Simulation summary

Q: What does DFT (LDA) give for TaNbP2 [Cm]?
A: The cell volume is 365.5 Å³ and the number of formula units Z is 6.

Task: estimate the DFT-PBE result for Ag2AlGaSe4 [I-4, tetragonal].
Answer: unit-cell volume 408.1 Å³ and number of atoms in the cell 16

Task: estimate the DFT-PBEsol result for Pb2ZrTiO6 [P4/mmm, tetragonal].
Answer: unit cell volume (10 atoms) 131.9 Å³

Q: What does PET-OMAD-S (machine-learned potential) give for In2Ga3P4As [Imm2, orthorhombic]?
A: The volume of the conventional unit cell is 451.8 Å³ and the number of formula units Z is 2.

Q: What does DFT-PBE give for YLuV2O8 [I-4m2, tetragonal]?
A: The unit cell volume (24 atoms) is 318.2 Å³ and the volume per atom is 13.26 Å³.

Task: estimate the DFT-r2SCAN result for Li5Mn3N4 [P-42m, tetragonal].
Answer: cell volume 115.3 Å³, number of atoms in the cell 12 and volume per atom 9.610 Å³

Task: estimate the M06-SX result for NaAgPtBr6 [P312].
Answer: unit cell volume (9 atoms) 266.1 Å³

Task: estimate the DFT-r2SCAN result for Li4Sr3P4 [Immm, orthorhombic].
Answer: unit cell volume 439.1 Å³ and number of atoms in the cell 22

Task: estimate the DFT-r2SCAN result for NaBaBi [P-62m, hexagonal].
Answer: unit cell volume (9 atoms) 334.8 Å³ and volume per atom 37.20 Å³

Q: What does PET-MAD-S 1.6 (machine-learned potential) give for FrLiTe [P4/nmm, tetragonal]?
A: The unit cell volume (Z = 2) is 218.4 Å³.

Q: What does HSEsol give for RbMg3AuTe4 [R-3m, rhombohedral]?
A: The cell volume V (hexagonal axes, 54 atoms) is 1862 Å³.

Q: What does BEEF-vdW give for Rb2SiH5F [I4mm]?
A: The volume of the conventional unit cell (Z = 2) is 298.3 Å³.